r2SCAN+rVV10 predicts that NpO2(IO3)2 in P21/c has an avg. Bader vol. (Np) of 14.0 Å3, an avg. Bader vol. (I) of 16.8 Å3 and an avg. Bader vol. (O) of 15.3 Å3.
r2SCAN+D3(BJ)-ATM gives In2 Li2 S1 Te3 in C2, no. 5 a formation enthalpy of -0.86 eV per atom.
DFT-r2SCAN gives Bi1 C1 In1 Y4 in Cmcm, no. 63 a principal component of the electric field gradient at the indium site of -4.34 ×10²¹ V/m², a η of the EFG at In of 0.02, a magnitude of C$_Q$(In) of 81.0 MHz, a highest nuclear quadrupole resonance frequency of indium of 13.5 MHz, a principal component of the electric field gradient at the carbon site of 0.95 ×10²¹ V/m² and a η of the EFG at C of 0.10.
DFT-r2SCAN predicts that Ba5 Ca1 Zn4 in P4/mmm, no. 123 has a principal component of the electric field gradient at the calcium site of 0.33 ×10²¹ V/m², a η of the EFG at Ca of 0.00, a magnitude of C$_Q$(Ca) of 0.328 MHz and a highest nuclear quadrupole resonance frequency of calcium of 0.070 MHz.
DFT-r2SCAN gives Co7 Ga16 Ti6 in I4/mmm, no. 139 a Ga 4p electron count per atom (filled states) of 2.3 and a centre of gravity of the occupied Ga 4p states with respect to the Fermi energy of -3.98 eV.
DFT-r2SCAN predicts that Co4 Ga5 Mn1 in P4/mmm, no. 123 has a plasma frequency of 3.92 eV, a Fermi velocity v$_F$ (rms) of 4.46 ×10⁵ m/s, a ρ$_{0λ}$ product of 15.1 ×10⁻¹⁶ Ω m², a lowest free-carrier plasma energy of 2.37 eV, a maximum plasma frequency of 4.50 eV and a ρλ product along the best axis of 11.4 ×10⁻¹⁶ Ω m².
DFT-r2SCAN predicts that Ga2 La1 Pt1 Si1 in I4mm, no. 107 (remark: metallic, and in good metals electrons carry most of the heat) has a bulk modulus divided by modulus of rigidity of 2.00, a longitudinal speed of sound of 4.45 km s⁻¹, a transverse acoustic velocity of 2.44 km s⁻¹, an average speed of sound of 2.72 km s⁻¹, a Debye temperature θ$_D$ of 300 K and a minimum lattice thermal conductivity κ$_{min}$ of 0.72 W/mK.
DFT-PBEsol predicts that Cr1 Mn1 P2 in P6$_3$/mmc, no. 194 (in the MnWP$_2$ lattice) has an elastic stiffness c13 of 74.81 GPa, an elastic stiffness c33 of 195.8 GPa, an elastic stiffness c44 of 139.6 GPa, a largest local magnetic moment (spin contribution) of 1.902 Bohr magnetons, a ν$_H$ of 0.174 and an isotropic aggregate V$_P$ of 6.429 km s⁻¹.
DFT-r2SCAN predicts that Ga1 Mg3 Sn4 Sr2 in P$\bar{4}$m2, no. 115 has a principal component of the electric field gradient at the strontium site of 1.29 ×10²¹ V/m², a η of the EFG at Sr of 0.67, a magnitude of C$_Q$(Sr) of 9.53 MHz, a highest nuclear quadrupole resonance frequency of strontium of 1.53 MHz, a principal component of the electric field gradient at the gallium site of -2.61 ×10²¹ V/m² and a η of the EFG at Ga of 0.00.
DFT-r2SCAN gives Co1 Rh2 Te4 in C2/m, no. 12 a magnitude of the Co spin magnetic moment with spin-orbit coupling of 1.86 Bohr magnetons.
DD-RSH-CAM predicts that the Vac$_{\mathrm{Ag}}$ defect in Ag2 Be1 Se4 Sn1 in I$\bar{4}$2m, no. 121 has a (0/−1) thermodynamic transition level above the valence band edge of 0.05 eV and a (0/−1) thermodynamic transition level below the conduction band edge of 0.85 eV.
r2SCAN+U+rVV10 predicts that Cl6 Na2 Rb1 V1 in R3, no. 146 has a total magnetic moment per atom of 0.20 μ_B/atom.
r2SCAN + SOC gives Hg2 Mg1 Te3 in Cmc2$_1$, no. 36 (remark: The undoped crystal's own electrons and holes change the coefficient by 10 μV/K or more up to 10¹⁸ per cm³ at 600 K and up to 10¹⁹ at 900 K, and the second set's often at heavier doping and lower temperature too. Those values, of which some even have their sign reversed, hang on the gap, and on giving electrons and holes the same relaxation time. r2SCAN usually makes a gap too narrow. HSE06 gives these bands a gap of 0.83 eV) a S (undoped, 300 K) of -706 uV/K, a S (undoped, 600 K) of -362 uV/K and a S (undoped, 900 K) of -239 uV/K.
DFT-r2SCAN predicts that Ag2FeSiS4 in Pc has an elastic stiffness constant C$_{44}$ of 16.1 GPa, an elastic stiffness constant C$_{55}$ of 18.0 GPa, an elastic stiffness constant C$_{66}$ of 14.9 GPa, an elastic stiffness constant C$_{15}$ of 1.7 GPa, an elastic stiffness constant C$_{25}$ of 0.1 GPa and an elastic stiffness constant C$_{35}$ of 1.6 GPa.
DFT-r2SCAN predicts that Ga1 Si1 Ti2 in Amm2, no. 38 has an interband part of Im ε(ω) at a photon energy of 0.5 eV of 35, an interband part of Im ε(ω) at a photon energy of 0.75 eV of 35, an interband part of Im ε(ω) at a photon energy of 1 eV of 28, an interband part of Im ε(ω) at a photon energy of 1.25 eV of 26, an interband part of Im ε(ω) at a photon energy of 1.5 eV of 22 and an interband part of Im ε(ω) at a photon energy of 2 eV of 20.
DFT-r2SCAN predicts that Cu2 Mg3 Pd1 Y3 in P$\bar{6}$2m, no. 189 has a phonon energy at 50% accumulation of the 77 K electrical resistivity of 11 meV.
r2SCAN+U gives Co2 O5 P1 in I4$_1$/amd, no. 141 a wavelength of the reflectance dip of 530 nm and a dip reflectance of 5 %.
the study of a defect in HSE06 (with r2SCAN's lattice and size correction) gives the Vac$_{\mathrm{Te}}$ defect in Cs2 Cu2 Mg1 Te4 Zn1 in C222, no. 21 a donor level below the CBM (HSE06) of 1.63 eV, a HSE06 defect acceptor level above the VBM of 2.18 eV and a HSE06 trap depth of the deepest defect level, relative to the nearest band edge of 0.61 eV.
DFT-HSE06 predicts that wulfenite (lead molybdate) in I4$_1$/a, no. 88 has an electron complexity factor (HSE06) of 7.3, a m$_e$* (HSE06, lightest direction) of 0.76 m₀, a largest principal electron effective mass (HSE06) of 13.61 m₀, a minimum vertical separation between the two lowest conduction bands near the CBM (HSE06) of 0.48 eV, an assured N$_v$*K* for electrons (HSE06) of 7.3 and an assured electron density-of-states effective mass (HSE06) of 4.15 m₀.
r2SCAN with HSE06 band edges predicts that CaBi2 on Ge(001) (remark: this method failed its lab check) has an n-type barrier height of 0.32 eV and a p-type barrier height of 0.33 eV.
DFT-r2SCAN predicts that Pt3 Zr2 in Cmcm, no. 63 has a principal component of the electric field gradient at the zirconium site of 3.18 ×10²¹ V/m², a η of the EFG at Zr of 0.30, a magnitude of C$_Q$(Zr) of 13.5 MHz and a highest nuclear quadrupole resonance frequency of zirconium of 4.00 MHz.
DFT-HSE06 predicts that In1 Mg2 O6 Sb1 in R3, no. 146 has a theoretical direct band gap of 4.176 eV.
DFT-r2SCAN predicts that Rh5 V3 in Amm2, no. 38 has a V/N of 13.4 A^3/atom.
DFT-r2SCAN predicts that Ga4 La3 Y1 in P4/mmm, no. 123 has a Fermi-level DOS projected onto La 5d orbitals (per eV per La atom) of 0.51, a Fermi-level DOS projected onto La 4f orbitals (per eV per La atom) of 0.072, a Fermi-level DOS projected onto Y 4d orbitals (per eV per Y atom) of 0.38, a Fermi-level DOS projected onto Ga 4s orbitals (per eV per Ga atom) of 0.039 and a Fermi-level DOS projected onto Ga 4p orbitals (per eV per Ga atom) of 0.23.